Crystal, Symmetry, Functional, Bulk modulus [GPa], lab value
CsCa(N3)3·H2O, P-1, r2SCAN, 17, -
Rb2Na4P6O18·6H2O, P-1, r2SCAN, 27, -
Ti5Ge4, Pnma, r2SCAN, 138, -
AuLaTe, P4/nmm, PET-OMat-S (machine-learned potential), 55, -
CrSrF6, R-3m, LDA, 96, -
AlZn2Ru4Ge, P4/mmm, PBEsol, 224, -
Pd4Zr3Ge4, Immm, r2SCAN, 160, -
rock-salt KCl, Fm-3m, r2SCAN+rVV10, 21, bulk modulus = 18 GPa (NaCl type)